Calculated properties

compound	space group	case	method	remark	result
4H-SiC(0001̄) contacted by Ni₃B	-	-	r2SCAN with HSE06 band edges	this method failed its lab check	n-type barrier height 1.21 eV; p-type barrier height 1.92 eV
Al₈Au	I4/mmm, No. 139	(001) surface, 4.0-Å-thick slab	r2SCAN	-	average DOS within approximately ±0.2 eV of the Fermi level 0.468 states/eV per atom
Zn₆Zr₆N	Fd3̄m, No. 227	-	r2SCAN	-	ΔEf -0.6 eV/atom
BiS2	P21	-	r2SCAN+rVV10	-	valence-band hole effective mass at an angle of 5° to a 0.60 m0; hole eff. mass (5° from ab-plane normal) 0.82 m0; b-axis hole effective mass 1.1 m0
amorphous Si63Y37 oxynitride with 11% N	-	-	a learned potential	-	dens. 3.512 g/cm3; number density 74.032 atoms/nm³; average cation coordination number 4.945
TiCr₂Na₃Te₆	C2/m, No. 12	-	r2SCAN+rVV10	-	conduction-band density-of-states effective mass 2.9 m0; electron effective density of states (Nc) at 300 K 1.2e+20 cm⁻³; energy distance to the next-lowest conduction band with the same spin orientation 0.10 eV; energy offset to the CBM of the other spin channel 0.57 eV; hole effective mass 0.94 m0; mdh* 1.1 m0
AlSiP₃	Pnma, No. 62	electrons	HSE06 + spin-orbit coupling	-	S at carrier concentration 1e+18 cm⁻³ and T = 600 K -493 μV/K; S at carrier concentration 1e+19 cm⁻³ and T = 600 K -298 μV/K; S at carrier concentration 1e+20 cm⁻³ and T = 600 K -126 μV/K
Ge/GaAs₀.₄₃₇₅P₀.₅₆₂₅ heterojunction on GaAs(110)	-	-	HSE06 + spin-orbit coupling	this method failed a lab check: barrier for electrons	conduction-band offset (GaAs₀.₄₃₇₅P₀.₅₆₂₅ minus Ge) 0.197 eV
CoMn₃Th₂	P6₃/mmc, No. 194	-	r2SCAN	-	crystallographic density Dx 10.09 g/cm3; decomposition energy (negative if stable) 85 meV atom⁻¹; E_coh per atom 4.42 eV/atom; total density of states (TDOS) at EF 0.69 per eV per atom
C₁₆H₁₂F₄N₂	P2₁/c, No. 14	-	HSE06	-	calculated min. direct gap 4.23 eV; calculated Eg (with SOC) 4.22 eV
C2HgN2S2	C2/m	at 0.5 GPa	HSE06+D3	-	calculated band gap 3.5 eV
Pd₂Mg₂H	Cmce, No. 64	-	r2SCAN	-	modulus of rigidity (G) 33 GPa; Young's modulus (Y) 90 GPa
La₃SiBr₃	I4₁32, No. 214	-	r2SCAN+rVV10	-	main component Vzz of the EFG tensor at La 8.74 ×10²¹ V/m²; EFG asymmetry (La) 0.38; magnitude of e²qQ/h at the La site 43.5 MHz; highest pure quadrupole resonance frequency of lanthanum 9.19 MHz; main component Vzz of the EFG tensor at Si -0.01 ×10²¹ V/m²; main component Vzz of the EFG tensor at Br 4.21 ×10²¹ V/m²
Ca₂Sr₂Li₂Ge₂Te₄Se₃	Cm, No. 8	-	r2SCAN+rVV10	-	average volume per atom 28 A^3/atom
Fe₇As₆O₂₄	P1̄, No. 2	-	r2SCAN+U	-	net spin moment 0.0 μB per atom
gallium mononitride	-	vacancy-assisted diffusion of substitutional magnesium on gallium sites, wurtzite, q = -4	RPA+ on HSE06's orbitals	The guest and the vacancy have formal charges of one sign, so they may repel, and be kept together only by the definition; this method missed its lab check	diffusion barrier in the (0 0 1) plane 2.26 eV